DFT results

tetragonal MgZnPb2As4 in No. 82
functional: DFT-r2SCAN
unit cell volume (16 atoms): 446.8 Å³

monoclinic La3Ga2Ge4 in No. 12
functional: PET-MAD-S 1.6 (machine-learned potential)
unit cell volume: 428.1 Å³
number of atoms in the cell: 18

CaCd2ZnTe4 in R3m
functional: DFT (LDA)
unit cell volume (hexagonal axes, 24 atoms): 807.5 Å³

H2SiB2O4 in I-42d
functional: DFT-PBE
unit cell volume: 1030 Å³
number of atoms in the cell: 36

GaAl4As3Sb2 in R3m
functional: PET-OMAD-S (machine-learned potential)
unit cell volume (hexagonal axes, 30 atoms): 755.1 Å³

CsFeF3 in C2/c
functional: r2SCAN+U
unit cell volume: 979.8 Å³
number of atoms in the cell: 60

trigonal InTe2 in No. 164
functional: DFT-PBEsol
unit cell volume (Z = 1): 88.19 Å³

tetragonal FeAu2Sb in No. 139
functional: DFT-PBEsol
remark: not the ground state
unit cell volume: 138.8 Å³
number of atoms in the cell: 8
volume per atom: 17.35 Å³

orthorhombic Sc3Mn2RhSi3 in No. 38
functional: DFT-r2SCAN
unit cell volume (Z = 2): 293.9 Å³

monoclinic In2GaP2As in No. 8
functional: PET-OMAD-S+D3(BJ) (machine-learned potential)
unit cell volume: 284.1 Å³
number of atoms in the cell: 12

cubic Cs2HfCl6 (caesium hafnium chloride) in No. 225
functional: HISS
unit cell volume: 1182 Å³
number of atoms in the cell: 36

tetragonal NaAlSe2 in No. 140
functional: optPBE-vdW
unit cell volume (16 atoms): 377.3 Å³